Q: What does r2SCAN+rVV10 give for half-Heusler FeZrTe?
A: The unit-cell volume is 220.1 Å³ and the number of formula units Z is 4.